First-principles data

r²SCANh run on Ba16Mn7VO32 [Cm, no. 8] (remark: the magnetic order is undecided) finished: magnetic moment = 10.00 μB/formula unit
HSE06 run on SrV3O7 [Pmmn] finished: magnetic moment = 0.00 μB/formula unit
r2SCAN run on RbNb2O4 [Pmm2, no. 25] finished: magnetic moment = 0.00 μB/formula unit
r²SCAN+rVV10 run on Mg3Hg [P63/mmc, no. 194] finished: magnetic moment = 0.00 μB/formula unit